DFT results

compound	symmetry	system	method	remark	result
Ag₂HgGeTe₄	I-4	neutral Hg vacancy, 32-atom cell, from the pure elements	r2SCAN	-	E_form 1.3 eV
SrPb₂P₂	R-3m	-	r2SCAN	-	r2SCAN band gap without spin-orbit coupling 0.29 eV
AgSn₂As₃	Cc	electrons as charge carriers	r²SCAN with spin–orbit coupling	The undoped crystal's own electrons and holes change the coefficient by 10 μV/K or more up to 10¹⁹ per cm³ at 300 K, up to 10²⁰ at 600 K and up to 10²⁰ at 900 K, and the second set's often at heavier doping and lower temperature too. Those values, of which some even have their sign reversed, hang on the overlap, and on giving electrons and holes the same relaxation time. r2SCAN can close a real gap. HSE06 gives these bands a gap of 0.04 eV	max. power factor/τ (Seebeck magnitude ≥ 100 μV/K, T = 600 K) 25 ×10¹⁰ W/(m K² s); max. power factor/τ (Seebeck magnitude ≥ 100 μV/K, T = 900 K) 48 ×10¹⁰ W/(m K² s)
CaLaCuGe3	Fmmm	-	r2SCAN	-	shear modulus of elasticity 48.5 GPa; elastic modulus 119 GPa; Poisson coefficient 0.23; D_calc 5.78 g/cm^3; bulk modulus −V(∂P/∂V) 71.6 GPa; A^U 0.18
Tl3VSe4	I-43m	Ce on Tl's site	r²SCAN+rVV10 with HSE06 band edges	-	unpaired electron count at charge +3 0.00; unpaired electron count at charge +2 1; unpaired electron count at charge +1 2; unpaired electron count at charge 0 3; unpaired electron count at charge -1 4
CaLa₂Ga₃	P4/mmm	-	PBEsol	-	average volume per atom 25 Å3/atom
YSc₂N₃	Immm	-	r2SCAN	-	energy above the ground-state hull 62 meV per atom; crystal binding energy relative to isolated atoms 6.47 eV per atom; D_calc 4.89 g/cm^3
cubic Rb₂Se(111) grown on ε-GaSe(0001)	-	-	r²SCAN+rVV10	-	ideal work of separation (W_sep) 0.18 J m-2; shortest film–substrate distance 3.43 Å; interfacial dipole energy -0.84 eV
PaPuP₂	R-3m	-	r2SCAN	-	modulus of the Pa atomic spin moment with SO coupling 0.07 μB; modulus of the Pu atomic spin moment with SO coupling 4.48 μB; total ms (with SOC) 4.80 μB per formula unit
Ta6MnSn2	P-62m	-	r2SCAN	-	net magnetization 0.1 μB per atom
Co6Al5Si	Cmmm	(021) surface, ending in half a plane of Co over Al and Co and, on the other side, ending in half a plane of Co over Al, Co, Al and Co	r2SCAN	-	γ_avg 2.58 J m-2; average isotropic surface stress (positive = tensile) 2.3 N/m
CAl4Cl6O	R3m	-	HSE06+BSE	-	electron–hole binding energy of the lowest direct excitonic state 1.527 eV; lowest dipole-allowed exciton energy 2.038 eV
Al₃In₃P₄As₂	P3m1	-	PBEsol	doubtful	low-frequency dielectric constant 13
GdFe2Si2	I4/mmm	-	r2SCAN	-	average Gd Bader charge 1.53 e; average Fe Bader charge 0.05 e; average Si Bader charge -0.81 e
Zn2(O2)F4	C2/m	-	r²SCAN+rVV10	-	shear modulus of elasticity 10.4 GPa; elastic modulus 27.0 GPa; Poisson coefficient 0.30; D_calc 3.28 g/cm^3; bulk modulus −V(∂P/∂V) 13.6 GPa; A^U 14
Ca₂CrN₃	P-1	-	MACE-MPA-0 (machine-learned potential)	-	bulk elastic modulus 81 GPa
WTe₂	P-62c	-	r²SCAN+D4	-	sliding barrier ΔE_slide 0.20 meV/Å^2; sliding energy barrier (higher value if there are two interlayer gaps) 0.20 meV/Å^2
Ba₄Pd₄In	P4₂/n	-	r2SCAN	-	Bader volume averaged over Ba sites 30.6 Å³; Bader volume averaged over Pd sites 32.9 Å³; Bader volume averaged over In sites 26.2 Å³
C14 TaCo2	P63/mmc	Ga substituting for Co (site 2 of 2), 12.5% Ga	HSE06	-	average DOS within approximately ±0.4 eV of the Fermi level 0.439 states/eV per atom; spin polarization near the Fermi level 16.28 %; total spin magnetic moment of the cell 15.9 μB; max. atomic spin moment ms 2.228 μB
TaRu₃Ga₂	P4/mmm	-	r2SCAN	-	magnitude of the Ga quadrupole coupling constant 3.63 MHz; highest NQR transition frequency for Ga 1.81 MHz
InSnSb	F-43m	-	r2SCAN	-	lowest optical phonon frequency at Γ (imaginary shown as negative) 59.72 cm^-1
Ti₄Rh₅Cu	P4/mmm	-	r2SCAN	-	interband ε2 at 0.5 eV 51; interband ε2 at 0.75 eV 39; interband ε2 at 1 eV 33; interband ε2 at 1.25 eV 26; interband ε2 at 1.5 eV 22; interband ε2 at 2 eV 22
PdGeTe3	C2/m	-	r²SCAN+rVV10	-	energy above the ground-state hull 82 meV per atom; crystal binding energy relative to isolated atoms 3.36 eV per atom; D_calc 6.18 g/cm^3; E_form (SOC) -0.149 eV per atom
ScCoSi	Pnma	double counting: fixed, bands: pbesol, kelvin: 600	PBEsol+DMFT at 600 K with a fixed double counting, paramagnetic	-	DMFT gap in the paramagnetic phase 0.0 eV; m*/m_DFT from DMFT 1.17; DMFT-calculated electronic heat capacity coefficient per f.u. 4.3 mJ/(mol K²); maximum persistent local magnetic moment along one axis in the paramagnetic state (DMFT) 0.10 μB; largest instantaneous local magnetic moment along one axis from DMFT 1.38 μB